DFT results

La3NiGe3 (space group C2/m) by DFT (r2SCAN) → net spin moment 0.15 μB/atom
Sc$_2$Ni$_2$Pb (space group Cmmm) by DFT (r2SCAN) → net spin moment 0.00 μB/atom
C$_{10}$H$_{22}$MnN$_4$O$_{16}$P$_4$ (space group P$\bar{1}$) by r2SCAN+U+rVV10 → net spin moment 0.09 μB/atom
ZrNb$_2$C$_2$ (space group Fddd) by DFT (r2SCAN) → net spin moment 0.00 μB/atom
TiNi$_6$Al (space group P4/mmm) by DFT (r2SCAN) → net spin moment 0.07 μB/atom
AgCuRhO$_4$ (space group Imma) by r2SCAN+U → net spin moment 0.14 μB/atom
NaCl-type GdTe by r2SCAN+rVV10 → net spin moment 0.00 μB/atom
Li2SrNbF8 (space group I-4) by DFT (r2SCAN) → net spin moment 0.08 μB/atom
V$_6$O$_{11}$ (space group P$\bar{1}$) by DFT (r2SCAN) → net spin moment 0.47 μB/atom
Zr$_2$Sn$_2$SbTe (space group P4/nmm) by DFT (r2SCAN) → net spin moment 0.00 μB/atom
Li$_2$Cu$_2$PaTe$_4$ (space group C2/m) by r2SCAN+rVV10 → net spin moment 0.00 μB/atom
Na$_6$Ta$_3$Cl$_{13}$ (space group Fm$\bar{3}$m) by DFT (r2SCAN) → net spin moment 0.00 μB/atom
Na$_4$ZnWN$_4$ (space group I222) by hybrid DFT (HSE06) → net spin moment 0.00 μB/atom
BeMoO$_3$ (space group P2$_1$) by DFT (r2SCAN) → net spin moment 0.00 μB/atom
Fe$_2$VSe$_3$ (space group Pmmn) by r2SCAN+rVV10 (remark: the magnetic order is undecided) → net spin moment 0.00 μB/atom
RbNa$_2$CrO$_4$ (space group I$\bar{4}$2m) by r2SCAN+U → net spin moment 0.00 μB/atom